Computed values

When BaPt₃GeP (space group Cmcm) is calculated with DFT (r2SCAN), the reflectance (450 nm) is 47 %, the reflectance (550 nm) is 44 %, the reflectance (633 nm) is 48 % and the reflectance (650 nm) is 48 %.

When Ba2ZnGa2 (space group C2/m) is calculated with DFT (r2SCAN), the field gradient Vzz (Zn) is -1.53 ×10²¹ V/m², the field gradient's asymmetry (Zn) is 0.66, the quadrupole coupling size (Zn) is 4.50 MHz and the highest NQR line (Zn) is 1.26 MHz.

When HgCd₃S₄ (space group Pmn2₁) is calculated with r2SCAN and r2SCAN+rVV10, the electronic permittivity is 6.06, the ionic permittivity is 4.59, the refractive index is 2.46, the birefringence is 0.015, the reflectance below the gap is 0.178 and the electronic polarisability is 30.2 Å³ per formula unit.

When a (110)-oriented Ti₂TaBi surface (space group P4/mmm) (12.3 Å thick) is calculated with vdW-DF3-opt1, the density of states within about 0.2 eV of the Fermi level is 0.900 states/eV per atom.